Simulation summary

r2SCAN predicts that Ti2VC2 (space group Cmcm) has an electrons per atom (filled shells, Ti 3d) of 2.9, a band centre from the Fermi level (filled shells, Ti 3d) of -2.40 eV, an electrons per atom (filled shells, V 3d) of 3.8, a band centre from the Fermi level (filled shells, V 3d) of -2.71 eV, an electrons per atom (filled shells, C 2p) of 3.4 and a band centre from the Fermi level (filled shells, C 2p) of -3.82 eV.
r2SCAN predicts that CaY4Au5 (space group P4/mmm) has an electrons per atom (filled shells, Y 4d) of 2.2, a band centre from the Fermi level (filled shells, Y 4d) of -2.63 eV, an electrons per atom (filled shells, Au 5d) of 9.6 and a band centre from the Fermi level (filled shells, Au 5d) of -4.97 eV.
r2SCAN predicts that Y2In (space group P63/mmc) has a highest phonon frequency of 180 cm-1, a mean phonon frequency of 108 cm-1, a Debye temperature of the mean phonon frequency of 208 K, a widest phonon gap of 0 cm-1, a zero point energy of 20.1 meV/atom and an isochoric specific heat at 298 K of 0.249 J/(g K).
r2SCAN predicts that Zn2SnTe2Se2 (space group P2) has a lattice constant a of 5.847 Å, a lattice constant b of 5.839 Å, a lattice constant c of 5.941 Å, a density of 5.429 g/cm³, a mean distance to the nearest neighbour of 2.543 Å and a β of the conventional cell of 92.05 °.